MACE-MPA-0 (machine-learned potential) predicts that NiIr₄Si₁₀ (I4/m) has a cell volume V (Z = 2) of 456.5 Å³.
MACE-MPA-0 (machine-learned potential) predicts that GeTiO₄ (Cmmm) has a cell volume of 122.5 Å³ and a number of formula units Z of 2.
vdW-DF-cx gives zinc nitride (Zn₃N₂) (R3̄c) a volume of the unit cell (hexagonal axes) of 338.5 Å³, a number of formula units Z of 6 and a volume per atom of 11.28 Å³.
r2SCAN+rVV10 predicts that Sc₄SbS₃ (R3̄m) has a unit-cell volume (hexagonal axes) of 460.8 Å³ and a number of atoms in the cell of 24.
MACE-MPA-0 (machine-learned potential) predicts that Ni₇Pt₄Fe (P1̄) has a unit cell volume of 152.9 Å³ and a number of atoms in the cell of 12.
DFT-LDA predicts that Al₂NP (P3m1) has a volume of the unit cell (4 atoms) of 58.59 Å³.
DFT (r2SCAN) gives ordered YZnAl₂Si₀.₅Ge₀.₅ (Amm2) a unit cell volume of 364.4 Å³, a number of atoms in the cell of 20 and a volume per atom of 18.22 Å³.
DFT (r2SCAN) predicts that cubic Laves phase LaAl₂ (Fd3̄m) has a unit cell volume (24 atoms) of 537.0 Å³ and a volume per atom of 22.37 Å³.